Computed values

Within r2SCAN, Rh2SbY2 (space group Immm) is found to have a colour parameter L* of 74, an a* value of -3, a CIELAB b* of 0.00 and a CIELAB chroma C* of 3.
Dy3Co11B4 (space group P6/mmm) was studied in r2SCAN, where its site-projected moment m(B), neglecting 4f moments equals -0.03 Bohr magnetons.
Within r2SCAN+SOC, p-type transport in lithium aluminum selenide (LiAlSe2) (space group Pna21) is found to have a S at carrier concentration 1e+18 cm⁻³ and T = 300 K of 516 μV/K, a S at carrier concentration 1e+19 cm⁻³ and T = 300 K of 323 μV/K, a S at carrier concentration 1e+20 cm⁻³ and T = 300 K of 163 μV/K and a S at carrier concentration 1e+21 cm⁻³ and T = 300 K of 61 μV/K.
Ga2GeV5 (space group I4/mcm) was studied in r2SCAN, where its mean net atomic charge of V from Bader analysis equals 0.67 e, its mean net atomic charge of Ga from Bader analysis equals -0.96 e and its mean net atomic charge of Ge from Bader analysis equals -1.41 e.
Within r2SCAN, Ca8N4Pd (space group F-43m) is found to have an E_hull of 82 meV/atom, a cohesive energy of the solid of 3.88 eV atom⁻¹ and a density of 2.75 g cm⁻³.
amorphous Co64Fe19B17 was studied in r2SCAN (remark: a learned potential made the glass; some cells are partly ordered), where its isochoric specific heat capacity from harmonic phonons at 100 K equals 0.229 J g⁻¹ K⁻¹, its isochoric specific heat capacity from harmonic phonons at 150 K equals 0.323 J g⁻¹ K⁻¹, its isochoric specific heat capacity from harmonic phonons at 200 K equals 0.378 J g⁻¹ K⁻¹, its isochoric specific heat capacity from harmonic phonons at 250 K equals 0.412 J g⁻¹ K⁻¹, its isochoric specific heat capacity from harmonic phonons at 300 K equals 0.434 J g⁻¹ K⁻¹ and its isochoric specific heat capacity from harmonic phonons at 400 K equals 0.459 J g⁻¹ K⁻¹.
Within optB88-vdW, AgIn4 (space group R-3m) is found to have a DOS within ~0.2 eV of EF of 0.460 states/eV per atom.
Within HSE06, Li2O4SnSr (space group I-42m) is found to have a calculated minimum direct band gap of 4.52 eV, a calculated band gap with SOC of 4.50 eV and a calculated smallest same-k valence-to-conduction gap with SOC of 4.50 eV.
Sc4Rh (space group I4/m) was studied in r2SCAN, where its Sc-site Vzz equals 1.81 ×10²¹ V/m², its ηQ(Sc) equals 0.39, its magnitude of the Sc quadrupole coupling constant equals 9.63 MHz, its highest NQR transition frequency for Sc equals 2.03 MHz, its Rh-site Vzz equals 2.02 ×10²¹ V/m² and its ηQ(Rh) equals 0.00.
Au2Cu (space group Cmcm) was studied in SevenNet-l3i5 (machine-learned potential), where its heat of formation equals 0.0 eV atom⁻¹.
Within r2SCAN, Pb5SSe2Te2 (space group R3m) is found to have a calculated direct band gap of 0.778 eV.
Within r2SCAN, C2NbY (space group Pnma) is found to have a ρλ product along the least favorable axis of 33.3 ×10⁻¹⁶ Ω m².
Zr3TiMn8 (space group P1) was studied in r2SCAN, where its elastic constant C11 equals 178 GPa, its elastic constant C12 equals 39.3 GPa, its elastic constant C13 equals 30.5 GPa, its elastic constant C22 equals 183 GPa, its elastic constant C23 equals 23.9 GPa and its elastic constant C33 equals 179 GPa.
Fr2PdH4 (space group P42/mnm) was studied in r2SCAN+rVV10 shifted to the HSE06 gap, where its refractive index n (λ → ∞) equals 1.79, its ε∞ equals 3.22, its index of refraction at 589 nm equals 1.85, its double refraction at long wavelengths equals 0.017, its optical anisotropy Δn (589 nm) equals 0.015 and its constringence equals 21.
FeGe2Y2 (space group C2/m) was studied in r2SCAN, where its net magnetic moment μ equals 0.0 μB per atom.
Within r2SCAN+rVV10 shifted to the HSE06 gap, C16H26Cl2N4O4Pt (space group P-1) is found to have a direct absorption edge (α = 1 μm⁻¹) of 3.11 eV, a calculated absorption onset energy minus bandgap of 0.29 eV, a direct absorption edge (α = 10 μm⁻¹) of 3.18 eV, a direct-transition absorption coefficient α(589 nm) of 0.00 per μm and a theoretical maximum power conversion efficiency of a 0.5 μm thick solar cell from direct absorption of 3.7 %.